Calculated properties

Within LAK, YNi2Ge2 in I4/mmm, tetragonal is found to have a volume of the conventional unit cell of 165.2 Å³ and a number of atoms in the cell of 10. Within r2SCAN, carbon dioxide in P6_222, hexagonal is found to have a volume of the conventional unit cell of 72.67 Å³ and a number of atoms in the cell of 9. Hf9Cd3CN2 in P-3m1, trigonal was studied in PBEsol, where its volume of the conventional unit cell (Z = 1) equals 259.7 Å³. MnFe4 in I4/mmm, tetragonal was studied in MEAM (force field) (remark: doubtful: it relaxed to a cell whose proportions differ from the given one's by over 8%), where its volume of the conventional unit cell (Z = 2) equals 119.0 Å³. Within r2SCAN, SiAs4O12 in P21/c is found to have a volume of the conventional unit cell of 341.4 Å³, a number of atoms in the cell of 34 and a volume per atom of 10.04 Å³. copper aluminum disulfide in P-42m, tetragonal was studied in r2SCAN, where its volume of the conventional unit cell equals 162.9 Å³ and its number of formula units Z equals 2. Within r2SCAN, Sc3RhInAl2Ge2 in Amm2 is found to have a volume of the conventional unit cell (Z = 2) of 325.6 Å³ and a volume per atom of 18.09 Å³. Within HSE06, Sr2Pb2Al2O7 in P-3m1, trigonal is found to have a volume of the conventional unit cell of 205.1 Å³, a number of atoms in the cell of 13 and a volume per atom of 15.78 Å³. TiCuB in Cmcm, orthorhombic was studied in r²SCAN+SOC, where its volume of the conventional unit cell equals 129.5 Å³, its number of formula units Z equals 4 and its volume per atom equals 10.79 Å³. Within rSCAN, molybdenum diphosphide in Cmc2_1, orthorhombic is found to have a volume of the conventional unit cell (Z = 4) of 176.3 Å³. Within r2SCAN, Bi2Si2O7 in C2/m, monoclinic is found to have a volume of the conventional unit cell (Z = 2) of 305.3 Å³. chromium tetraboride in Immm, orthorhombic was studied in r2SCAN, where its volume of the conventional unit cell equals 73.60 Å³ and its number of atoms in the cell equals 10. BaSF6 in C2, monoclinic was studied in PBEsol, where its volume of the conventional unit cell (Z = 2) equals 257.8 Å³. TlThF5 in P21/m was studied in r2SCAN, where its volume of the conventional unit cell (Z = 2) equals 226.0 Å³ and its volume per atom equals 16.14 Å³. Sn3SiO8 in R-3 was studied in PBEsol, where its volume of the conventional unit cell (hexagonal axes) equals 364.4 Å³ and its number of formula units Z equals 3. Within r2SCAN, La3NiAl5 in P-62m, hexagonal is found to have a volume of the conventional unit cell (9 atoms) of 206.2 Å³. osmium diselenide in Pa-3, cubic was studied in SCAN, where its volume of the conventional unit cell equals 209.3 Å³, its number of formula units Z equals 4 and its volume per atom equals 17.44 Å³. Within PET-OMAD-S (machine-learned potential), Te in P3121 is found to have a volume of the conventional unit cell (3 atoms) of 95.48 Å³ and a volume per atom of 31.83 Å³. Within PET-MAD-S 1.6 (machine-learned potential), HfZr3Nb4N8 in P-6m2 is found to have a volume of the conventional unit cell (16 atoms) of 180.0 Å³. Within r2SCAN, Ba2Na2Te2Se in C2/m, monoclinic is found to have a volume of the conventional unit cell of 530.8 Å³ and a number of formula units Z of 2. Within MACE-MPA-0+D3(BJ) (machine-learned potential), Zn2HfGeO6 in R3, rhombohedral is found to have a volume of the conventional unit cell (hexagonal axes) of 321.1 Å³ and a number of formula units Z of 3. BaNi2Ge2 in Pnma was studied in r2SCAN, where its volume of the conventional unit cell equals 410.0 Å³, its number of formula units Z equals 4 and its volume per atom equals 20.50 Å³. TlBiMg2O6 in R3, rhombohedral was studied in r2SCAN, where its volume of the conventional unit cell (hexagonal axes) equals 363.3 Å³ and its number of atoms in the cell equals 30. Al4SnSb2Te in I-42m, tetragonal was studied in PBEsol, where its volume of the conventional unit cell equals 473.1 Å³ and its number of formula units Z equals 2. Na2Hg2CaBi2 in R-3m was studied in optB88-vdW, where its volume of the conventional unit cell (hexagonal axes, 21 atoms) equals 635.8 Å³. vacancy-ordered double perovskite rubidium hexachlorostannate was studied in PET-OMAD-S (machine-learned potential), where its volume of the conventional unit cell (36 atoms) equals 1029 Å³. Within PBEsol, ordered Ba0.5Sr0.5TaNO2 in Cm, monoclinic is found to have a volume of the conventional unit cell (20 atoms) of 267.9 Å³. Within r2SCAN, CsAuO in Cmcm, orthorhombic is found to have a volume of the conventional unit cell of 369.2 Å³ and a number of formula units Z of 4. Within r2SCAN, Ta3W2C5 in Immm, orthorhombic is found to have a volume of the conventional unit cell (20 atoms) of 216.1 Å³ and a volume per atom of 10.80 Å³. Within PET-OMat-S (machine-learned potential), Sc4In3N7 in R3m, rhombohedral is found to have a volume of the conventional unit cell (hexagonal axes) of 510.9 Å³, a number of formula units Z of 3 and a volume per atom of 12.16 Å³. Be3Mg3SeTe5 in P3m1, trigonal was studied in PBEsol, where its volume of the conventional unit cell equals 315.9 Å³ and its number of formula units Z equals 1. AgScMnCl6 in P312, trigonal was studied in PBEsol, where its volume of the conventional unit cell equals 203.9 Å³ and its number of formula units Z equals 1.